Computed values

MgAuAl2 [Cmcm] was studied in DFT-r2SCAN, where its elastic constant C44 equals 45.2 GPa, its elastic constant C55 equals 68.9 GPa and its elastic constant C66 equals 29.8 GPa.

AgCu2GeF8 [P-1] was studied in DFT-r2SCAN, where its elastic constant C24 equals 11.5 GPa, its elastic constant C25 equals 0.8 GPa, its elastic constant C26 equals -3.3 GPa, its elastic constant C34 equals 10.6 GPa, its elastic constant C35 equals -4.7 GPa and its elastic constant C36 equals -5.1 GPa.

Ca2YAgTe4 [P2/m] was studied in r2SCAN+rVV10, where its elastic constant C46 equals 8.0 GPa.

C17H17NO4Zn [C2] was studied in r2SCAN+rVV10, where its elastic constant C11 equals 31.2 GPa, its elastic constant C12 equals 10.7 GPa, its elastic constant C13 equals 8.0 GPa, its elastic constant C22 equals 14.5 GPa, its elastic constant C23 equals 8.5 GPa and its elastic constant C33 equals 16.5 GPa.

Within r2SCAN+rVV10, C6H12N2S2 [P2_1/c] is found to have an elastic constant C11 of 20.4 GPa, an elastic constant C12 of 11.6 GPa, an elastic constant C13 of 12.4 GPa, an elastic constant C22 of 20.6 GPa, an elastic constant C23 of 6.7 GPa and an elastic constant C33 of 32.5 GPa.

Ba2Sr3Sb4 [P2_1/c] was studied in r2SCAN+rVV10, where its elastic constant C46 equals 5.0 GPa.

Within DFT-r2SCAN, Y2CoIr2 [Immm] is found to have an elastic constant C11 of 211 GPa, an elastic constant C12 of 128 GPa, an elastic constant C13 of 85.9 GPa, an elastic constant C22 of 225 GPa, an elastic constant C23 of 84.9 GPa and an elastic constant C33 of 205 GPa.

Within DFT-r2SCAN, CaRhIn6 [P4/mmm] is found to have an elastic constant C11 of 91.9 GPa, an elastic constant C12 of 36.6 GPa, an elastic constant C13 of 48.2 GPa, an elastic constant C33 of 90.3 GPa, an elastic constant C44 of 20.5 GPa and an elastic constant C66 of 24.4 GPa.

Within r2SCAN+U and HSE06, Na4FeO3 [Cc] is found to have an elastic constant C46 of 4.1 GPa.

Within DFT-r2SCAN, Y4Ni3Sn [Pmm2] is found to have an elastic constant C11 of 82.4 GPa, an elastic constant C12 of 75.9 GPa, an elastic constant C13 of 54.2 GPa, an elastic constant C22 of 97.4 GPa, an elastic constant C23 of 72.9 GPa and an elastic constant C33 of 102 GPa.

Within DFT-r2SCAN, rock-salt ThC [Fm-3m] is found to have an elastic constant C11 of 231 GPa, an elastic constant C12 of 93.8 GPa and an elastic constant C44 of 85.4 GPa.

Y4SiTeSe2 [P2/m] was studied in r2SCAN+rVV10, where its elastic constant C46 equals 22.2 GPa.

Within r2SCAN+rVV10, C32H28MnO10 [P-1] is found to have an elastic constant C44 of 29.1 GPa, an elastic constant C55 of 11.6 GPa, an elastic constant C66 of 14.0 GPa, an elastic constant C14 of -8.2 GPa, an elastic constant C15 of 3.9 GPa and an elastic constant C16 of -6.5 GPa.

Within DFT-r2SCAN, SrMg2In [Cmcm] is found to have an elastic constant C11 of 55.7 GPa, an elastic constant C12 of 21.2 GPa, an elastic constant C13 of 20.7 GPa, an elastic constant C22 of 61.7 GPa, an elastic constant C23 of 9.5 GPa and an elastic constant C33 of 75.7 GPa.

Within DFT-r2SCAN, La4PtS7 [C2/m] is found to have an elastic constant C44 of 40.4 GPa, an elastic constant C55 of 21.9 GPa, an elastic constant C66 of 21.1 GPa, an elastic constant C15 of 20.8 GPa, an elastic constant C25 of -5.4 GPa and an elastic constant C35 of -6.1 GPa.

Y2GeSi [Amm2] was studied in DFT-r2SCAN, where its elastic constant C11 equals 174 GPa, its elastic constant C12 equals 68.5 GPa, its elastic constant C13 equals 21.8 GPa, its elastic constant C22 equals 168 GPa, its elastic constant C23 equals 40.4 GPa and its elastic constant C33 equals 201 GPa.

Within DFT-r2SCAN, RuRh5B4 [C2/m] is found to have an elastic constant C46 of 0.2 GPa.

Within DFT-r2SCAN, Mn2Pd3Au4 [C2/m] is found to have an elastic constant C11 of 209 GPa, an elastic constant C12 of 132 GPa, an elastic constant C13 of 110 GPa, an elastic constant C22 of 190 GPa, an elastic constant C23 of 135 GPa and an elastic constant C33 of 215 GPa.

Within r2SCAN+rVV10, CaAu2F12 [C2] is found to have an elastic constant C46 of -3.1 GPa.

Within r2SCAN+rVV10, In2BiAs [I-42d] is found to have an elastic constant C11 of 66.8 GPa, an elastic constant C12 of 38.0 GPa, an elastic constant C13 of 38.5 GPa, an elastic constant C33 of 65.8 GPa, an elastic constant C44 of 29.8 GPa and an elastic constant C66 of 28.6 GPa.

Within DFT-r2SCAN, Ce4B2N5 [C2/m] is found to have an elastic constant C46 of 1.5 GPa.

Sr2YMn3O8 [P4/mmm] was studied in r2SCAN+U, where its elastic constant C11 equals 289 GPa, its elastic constant C12 equals 141 GPa, its elastic constant C13 equals 71.6 GPa, its elastic constant C33 equals 196 GPa, its elastic constant C44 equals 62.0 GPa and its elastic constant C66 equals 121 GPa.

LaMgAu2Ga [I-4m2] was studied in DFT-r2SCAN (remark: elastically unstable), where its elastic constant C11 equals 84.6 GPa, its elastic constant C12 equals 93.9 GPa, its elastic constant C13 equals 75.7 GPa, its elastic constant C33 equals 108 GPa, its elastic constant C44 equals 33.3 GPa and its elastic constant C66 equals 23.0 GPa.

Ba3InCl3F6 [P6_3/m] was studied in DFT-r2SCAN, where its elastic constant C11 equals 73.2 GPa, its elastic constant C12 equals 33.7 GPa, its elastic constant C13 equals 31.8 GPa, its elastic constant C33 equals 93.4 GPa and its elastic constant C44 equals 24.4 GPa.